Within r²SCAN, GaAgRhLa₂ (P2₁/m, monoclinic) is found to have a reflectance (λ = 450 nm) of 49 %, a reflectance (λ = 550 nm) of 54 %, a reflectance (λ = 633 nm) of 54 % and a reflectance (λ = 650 nm) of 55 %.
Within evGW0@r2SCAN, NiSrSeO₆ (P312, trigonal) (constrained to the SrNiTeO₆ lattice) is found to have a computed E_g^dir of 2.999 eV.
Within HSE, Fe3PtNi4 (C2/m) is found to have a computed VBM–CBM gap of 0.00 eV.
V7Mo (R-3m) was studied in r²SCAN, where its average vacancy-set energy equals 2.75 eV.
Within GGA-PBEsol, Mg2SnCdS4 (C2/m) is found to have a m_h* (harmonic average over directions) of 0.580 m_e, a Hill-averaged shear modulus G_H of 38.84 GPa, a Young's modulus (Voigt–Reuss–Hill average) of 99.17 GPa, a ν_H of 0.277 and a longitudinal acoustic velocity (polycrystalline average) of 5.405 km/s.
Within GGA-PBEsol, SnCe₃La₃Mg (P4̄m2, tetragonal) (ε_biax = +3% in the (110) plane) is found to have a strain component in the direction normal to (110) of -1.495 %.
SrMn₂P₄O₁₄ (P1̄, triclinic) (temp. 300 K) was studied in r2SCAN+U, where its median MFP of heat-carrying phonons equals 9.8 nm, its median phonon group velocity (heat-carrying modes) equals 2.8 km/s and its median lifetime of heat-carrying phonons equals 3.5 ps.
CaIr3Sn2 (P6/mmm) was studied in r²SCAN, where its ε′(633 nm) equals -5.3 and its imaginary part of the dielectric function at 633 nm equals 17.
F_O in Mo₂O₁₁P₂ (Pnma, orthorhombic) (4c (0.05, 0.25, 0.08)) was studied in HSE, where its charge-state transition level (0/+) referenced to the VBM equals 2.52 eV and its charge-state transition level (0/+) under the CBM equals 1.70 eV.
Within r2SCAN+rVV10 shifted to the HSE06 gap, AlLaBa₂S₅ (Cmc2₁, orthorhombic) is found to have an a-axis refractive index at 589 nm of 2.35, an index of refraction along b at a wavelength of 589 nm of 2.31 and a RI at 589 nm (along c) of 2.30.
Within r2SCAN+rVV10, Na3Y2ScSe6 (C2/m) (at 300 K) is found to have a median phonon group velocity (heat-carrying modes, κ_max direction) of 1.6 km/s and a median lifetime of the phonons responsible for heat conduction along the easiest heat-flow direction of 9.3 ps.
Within r2SCAN+rVV10, In₂CaBa₂As₄ (C2/m, monoclinic) (temp. 600 K) is found to have an ω at 50% κ_ph accumulation of 35 cm-1 and an ω at 90% κ_ph accumulation of 93 cm-1.
Holes in La₂GeI₂ (P3̄m1, trigonal) was studied in HSE06 + SOC, where its absolute Seebeck coefficient S(T = 300 K) at doping level N = 1e+18 cm⁻³ equals 529 uV/K, its absolute Seebeck coefficient S(T = 300 K) at doping level N = 1e+19 cm⁻³ equals 336 uV/K, its absolute Seebeck coefficient S(T = 300 K) at doping level N = 1e+20 cm⁻³ equals 182 uV/K and its absolute Seebeck coefficient S(T = 300 K) at doping level N = 1e+21 cm⁻³ equals 142 uV/K.
Ag₂RbBr₄ (P4₂/mmc, tetragonal) was studied in r2SCAN+rVV10, where its unscreened free-electron (Drude) plasma energy equals 1.92 eV, its minimum Drude plasma frequency over polarization directions equals 0.05 eV, its lowest plasmon energy ħω_pl equals 1.13 eV, its transparency bandwidth above the plasmon resonance equals 0.51 eV, its negative of the ratio of the real to the imaginary part of the permittivity at 633 nm equals 0.04 and its solar energy absorption of an opaque layer equals 80 %.
Within SOGGA, Ga₃In₂P₄Sb (R3m, rhombohedral) (ε_biax = -1.6% in the (0001) plane) (remark: without LO-TO splitting) is found to have a highest optical phonon frequency at Γ of 372 cm-1.
Within r²SCAN, Tc₇U₄Si₆ (Im3̄m, cubic) is found to have a bulk modulus K of 183 GPa.
Within r2SCAN+rVV10, Rb3TcCl7 (Cm) is found to have a magnetization M of 0.00 μB/atom.
Pm3̄m TmMg(110)/F4̄3m GaSb(110) was studied in r2SCAN+rVV10, where its shortest nearest-neighbour distance across the interface equals 2.74 Å and its interfacial dipole shift equals -0.47 eV.
Within r²SCAN, Sn₃Rh₉La₃Si₂ (P6̄2m, hexagonal) is found to have a formation energy per atom of -0.85 eV atom⁻¹.
Within GGA-PBEsol, Sb substituting for Mo in α-MoB2 (P6/mmm) (1 in 18) is found to have a mean density of states in a window of roughly ±0.4 eV centred on E_F of 0.465 states/eV per atom.
Within r²SCAN, YLaB₁₂ (P4/mmm, tetragonal) is found to have a formation energy per atom of -0.55 eV atom⁻¹.
BiPb₃In (Cm, monoclinic) was studied in r2SCAN+rVV10, where its density ρ equals 10.47 g/cm3, its E_compound − E_competing phases equals 45 meV per atom, its cohesive energy equals 2.87 eV atom⁻¹ and its Fermi-level density of states equals 0.47 per eV per atom.
Within GFN1-xTB (tight binding), SnGe6Si (I-4) (+2% biaxial strain in the (001) plane) is found to have a lowest q = 0 optical phonon frequency ν_opt (minus sign if imaginary) of 60.30 cm-1.
Within r2SCAN+rVV10, Cs3TlU2Se6 (C2/m) is found to have a hole effective mass along b of 1.1 m_e and a m_h* along c of 45 m_e.
MoTi (Cmmm, orthorhombic) was studied in r²SCAN, where its r2SCAN resistivity of a square wire of width 8 nm at 300 K, including any spin-orbit correction equals 24.2 μΩ-cm, its Drude scattering time τ at 300 K equals 5.09 fs, its r2SCAN Ziman electron-phonon resistivity at 77 K, SOC-corrected where applicable equals 2.89 μΩ-cm, its unscreened plasma frequency ω_p from the r²SCAN functional equals 6.98 eV, its relative increase in electron-phonon resistivity with temperature at 300 K in r²SCAN (spin-orbit correction included, if any) equals 0.367 % per K and its resistivity anisotropy ρ_max/ρ_min (r2SCAN, with any spin-orbit correction) equals 1.14.
Within HSE, Ba on Rb's site in Rb3Ac2BiS6 (C2/m) (site 4g at 0 0.33 0) (remark: further charges may be stable) is found to have a charge-state transition level (−/+) referenced to the VBM of 3.01 eV and a charge-state transition level (−/+) under the CBM of 0.75 eV.
crystalline Hf₃YN₄/a-HfO₂, with 2 O/nm² at the interface was studied in r²SCAN (remark: a learned potential made the glass), where its separated-electrode WF equals 4.234 eV and its rigid work of separation equals 4.177 J/m2.
AuRbSe₃ (C2/c, monoclinic) was studied in r2SCAN+rVV10, where its E_above_hull equals 33 meV per atom, its cohesive energy equals 3.07 eV atom⁻¹, its density ρ equals 5.83 g/cm3 and its E_form (SOC) equals -0.512 eV atom⁻¹.
SnLa₄As₂S (P2/m, monoclinic) was studied in r2SCAN+rVV10, where its σ_abs/V for a small spherical nanoparticle in water at λ = 400–700 nm equals 14 μm²/μm³ and its σ_abs/V for a small spherical nanoparticle in water at λ = 700–1350 nm equals 8.3 μm²/μm³.
Al₃Cu₂PdZr₃ (P6̄2m, hexagonal) was studied in HSE, where its mean atomic volume equals 16.9 A^3/atom.
CaK₂As₂O₇ (P2₁/c, monoclinic) was studied in r²SCAN, where its NN As–O separation equals 1.66 Å, its NN Ca–O separation equals 2.32 Å and its NN K–O separation equals 2.75 Å.
Y₃N₂Cl (P6₃/mmc, hexagonal) was studied in r²SCAN, where its density ρ equals 5.37 g/cm3, its E_compound − E_competing phases equals 85 meV per atom, its cohesive energy equals 5.71 eV atom⁻¹ and its Fermi-level density of states equals 0.28 per eV per atom.